Computed values

W2NbS6 in Cm; PBE+D3(BJ); unit cell volume (18 atoms) 316.5 Å³
Bi2In5Mg4 in P-1; r²SCAN; conventional cell volume (11 atoms) 285.3 Å³; volume per atom 25.94 Å³
IrAg2Zn8 in Immm; r²SCAN; unit cell volume 327.4 Å³; number of atoms in the cell 22
TaSrTeO6 in P-31c; r²SCAN; unit-cell volume (18 atoms) 268.0 Å³
Zn2GaAl3O8 in R-3m; MACE-MPA-0 (machine-learned potential); unit cell volume (hexagonal axes) 421.4 Å³; number of formula units Z 3
Rh2YB2 in I4/mmm; GGA-PBE; volume of the unit cell 137.9 Å³; number of formula units Z 2; volume per atom 13.79 Å³
Ge2Si in P-62m; SevenNet-0 (machine-learned potential); volume of the unit cell (9 atoms) 164.5 Å³; volume per atom 18.28 Å³
Ga5FeTa in P4/mmm; PET-OMat-S (machine-learned potential); cell volume 110.2 Å³; number of atoms in the cell 7
MgCaC3 in Pmn21; PET-MAD-S 1.6 (machine-learned potential); unit cell volume 146.3 Å³; number of atoms in the cell 10; volume per atom 14.63 Å³
Ga2NiRh3 in Cmmm; SevenNet-l3i5 (machine-learned potential); unit cell volume 162.3 Å³; number of formula units Z 2
PdMo in Pmma; PET-OMAD-S (machine-learned potential); unit cell volume 58.76 Å³; number of formula units Z 2
wurtzite beryllium oxide in P63mc; r²SCAN; volume of the unit cell (4 atoms) 27.50 Å³
Al2Ga2Sr in Imm2; GGA-PBEsol; conventional cell volume (10 atoms) 212.8 Å³
IrNiMoHg in I4/mmm; r²SCAN; unit cell volume 241.9 Å³; number of atoms in the cell 16
BaMgF4 in Cmcm; r2SCAN+rVV10; unit-cell volume (24 atoms) 333.8 Å³
Hg3Ni6V2Ta in Cmmm; GGA-PBEsol; unit cell volume 331.0 Å³; number of formula units Z 2
Mg2AgAlTe4 in I-42m; LDA; cell volume V (Z = 2) 489.8 Å³
PoAl2S4 in I4/m; TM; unit cell volume (14 atoms) 319.3 Å³; volume per atom 22.80 Å³
LiRh2Si2 in P4/mbm; GGA-PBEsol; cell volume (10 atoms) 132.6 Å³
IrHfGe in P63mc; r²SCAN; unit-cell volume (6 atoms) 103.0 Å³
Co3CaAs2 in C2/m; r²SCAN; conventional cell volume (24 atoms) 374.2 Å³
LaSeH in P-6m2; WC; volume of the unit cell (3 atoms) 57.53 Å³
Li4MgN2 in C2/m; r²SCAN; unit-cell volume 296.2 Å³; number of formula units Z 4
VO3 in C2/m; r2SCAN+rVV10; unit cell volume (32 atoms) 435.5 Å³
Zr2ScKO6 in P4/mmm; MACE-MPA-0 (machine-learned potential); unit cell volume (10 atoms) 141.0 Å³
Al6N5P in P3m1; PET-OMat-S (machine-learned potential); volume of the conventional unit cell (12 atoms) 142.6 Å³
ordered Hg0.5Cd0.5Te in F-43m; Stillinger-Weber (force field); unit-cell volume 2166 Å³; number of atoms in the cell 64
HgSrF4 in P4/mmm; LDA; volume of the conventional unit cell (6 atoms) 85.90 Å³; volume per atom 14.32 Å³
Ga2In3Sb5 in R3m; r²SCAN; unit cell volume (hexagonal axes) 980.5 Å³; number of formula units Z 3; volume per atom 32.68 Å³
C6H6IAs in P21/m; rVV10; volume of the unit cell 375.7 Å³; number of atoms in the cell 28; volume per atom 13.42 Å³
GaRh2LaP in P4/nmm; r²SCAN; volume of the conventional unit cell (10 atoms) 176.1 Å³; volume per atom 17.61 Å³
Heusler SnRu2Cr; GGA-PBEsol (remark: not the ground state); cell volume V 232.9 Å³; number of atoms in the cell 16